Compound  Symmetry  Functional  Result
Cd2Ti  #194  SevenNet-0 (machine-learned potential)  volume of the unit cell (12 atoms) 240.5 Å³
TiNi15Al4  P4/mmm  PET-OMat-S (machine-learned potential)  unit-cell volume 226.2 Å³; number of formula units Z 1; volume per atom 11.31 Å³